First-principles data

Formula & Space group & Functional & Result \\
\hline
La2AgIn3 & P3m1 & r²SCAN & imaginary part of the interband dielectric function at 0.5 eV 13; imaginary part of the interband dielectric function at 0.75 eV 28; imaginary part of the interband dielectric function at 1 eV 39; imaginary part of the interband dielectric function at 1.25 eV 30; imaginary part of the interband dielectric function at 1.5 eV 27; imaginary part of the interband dielectric function at 2 eV 26 \\
L12 UTl$_{3}$ & - & r²SCAN & imaginary part of the interband dielectric function at 3 eV 9.3; imaginary part of the interband dielectric function at 5 eV 7.8 \\
B2 TiNi & Pm$\bar{3}$m, no. 221 & r²SCAN & imaginary part of the interband dielectric function at 3 eV 25; imaginary part of the interband dielectric function at 5 eV 9.0 \\
BaZn$_{9}$Al$_{4}$ & I4/mcm, no. 140 & r²SCAN & imaginary part of the interband dielectric function at 0.5 eV 163; imaginary part of the interband dielectric function at 0.75 eV 111; imaginary part of the interband dielectric function at 1 eV 86; imaginary part of the interband dielectric function at 1.25 eV 55; imaginary part of the interband dielectric function at 1.5 eV 37; imaginary part of the interband dielectric function at 2 eV 26 \\
BaAgAuZn & R3m, no. 160 & r²SCAN & imaginary part of the interband dielectric function at 0.5 eV 55; imaginary part of the interband dielectric function at 0.75 eV 47; imaginary part of the interband dielectric function at 1 eV 29; imaginary part of the interband dielectric function at 1.25 eV 17; imaginary part of the interband dielectric function at 1.5 eV 17; imaginary part of the interband dielectric function at 2 eV 9.0 \\
CaRhGa & Pnma & r²SCAN & imaginary part of the interband dielectric function at 3 eV 9.9; imaginary part of the interband dielectric function at 5 eV 4.4 \\
Au$_{2}$PdIn & F$\bar{4}$3m, no. 216 & r²SCAN & imaginary part of the interband dielectric function at 0.5 eV 24; imaginary part of the interband dielectric function at 0.75 eV 6.2; imaginary part of the interband dielectric function at 1 eV 2.2; imaginary part of the interband dielectric function at 1.25 eV 1.1; imaginary part of the interband dielectric function at 1.5 eV 0.71; imaginary part of the interband dielectric function at 2 eV 2.5 \\
LaAuGa$_{3}$ & Cmcm, no. 63 & r²SCAN & imaginary part of the interband dielectric function at 3 eV 18; imaginary part of the interband dielectric function at 5 eV 6.7 \\